DFT results

RPBE run on Ni3Ge2(210) surface (space group Pnma, orthorhombic), slab: large finished: RPBE-calculated hydrogen adsorption energy ΔE_H* = -0.01 eV, RPBE-calculated chlorine adsorption energy ΔE_Cl* = -0.72 eV, difference in energy of adsorption (H minus Cl) at the GGA-RPBE level = 0.71 eV